PET-OMAD-S (machine-learned potential) predicts that MgSiO<sub>3</sub> in #155 has a standard entropy at 298.15 K of 55.05 J/(mol K). Measurements on MgSiO3 (phase not stated) find a standard entropy of 67.7 J/(mol K).